DFT results

* orthorhombic Y2MnCo2 [Immm]: PBEsol lowest optical phonon at the zone centre (negative if imaginary) 111.8 cm⁻¹
* LuVN2 [P63/mmc], on the lattice of LuNbN2: HSE06 lowest optical phonon at the zone centre (negative if imaginary) 63.54 cm⁻¹
* orthorhombic Rb3NbO4 [Imm2]: PBEsol lowest optical phonon at the zone centre (negative if imaginary) -77.10 cm⁻¹, mean electronic relative permittivity 2.718, long-wavelength refractive index (mean over directions) 1.649
* tetragonal Rh2AgIn3 [P4/mmm]: HSE06 lowest optical phonon at the zone centre (negative if imaginary) 54.46 cm⁻¹
* MgZnTe2 [P-4m2], +0.5% biaxial strain in the (100) plane: PBEsol lowest optical phonon at the zone centre (negative if imaginary) 50.07 cm⁻¹
* rhombohedral GdInO3 [R-3c]: PBEsol lowest optical phonon at the zone centre (negative if imaginary) -161.6 cm⁻¹
* rhombohedral Ti2Ge5C7 [R3m], -2.4% (0001) biaxial strain: PBEsol lowest optical phonon at the zone centre (negative if imaginary) 42.23 cm⁻¹
* wurtzite CdO, under biaxial strain of +4.5% in the (10-10) plane, other dimensions fixed: vdW-DF3-opt2 lowest optical phonon at the zone centre (negative if imaginary) 58.72 cm⁻¹
* tetragonal CaRuAl2 [P4/mmm]: PBEsol lowest optical phonon at the zone centre (negative if imaginary) 147.9 cm⁻¹
* monoclinic BeZn4Se2Te3 [Cm]: PBE0 lowest optical phonon at the zone centre (negative if imaginary) 49.33 cm⁻¹
* monoclinic Sc2Br4ICl [Cm]: LDA lowest optical phonon at the zone centre (negative if imaginary) 51.52 cm⁻¹
* V2MoSi2 [P4/mbm]: PBEsol lowest optical phonon at the zone centre (negative if imaginary) 118.0 cm⁻¹
* tetragonal HgTaPd [P4/nmm]: HSE06 lowest optical phonon at the zone centre (negative if imaginary) 19.45 cm⁻¹
* rhombohedral Ba2OsBiO6 [R-3]: PBEsol (remark: not the ground state) lowest optical phonon at the zone centre (negative if imaginary) 42.24 cm⁻¹
* Zn2SnGeN4 [I-4], -0.5% uniaxial strain along [001]: PBEsol lowest optical phonon at the zone centre (negative if imaginary) 150.5 cm⁻¹, mean lattice thermal conductivity at 300 K 44.35 W/(m K), lattice thermal conductivity across the c axis at 300 K 43.26 W/(m K), lattice thermal conductivity along the c axis at 300 K 46.52 W/(m K), mean lattice thermal conductivity at 300 K with a single isotope of each element 48.26 W/(m K)
* trigonal NaAlS2 [P-3m1]: PBEsol lowest optical phonon at the zone centre (negative if imaginary) 135.3 cm⁻¹, mean lattice thermal conductivity at 300 K 6.839 W/(m K), lattice thermal conductivity across the c axis at 300 K 8.523 W/(m K), lattice thermal conductivity along the c axis at 300 K 3.471 W/(m K), mean lattice thermal conductivity at 300 K with a single isotope of each element 6.868 W/(m K)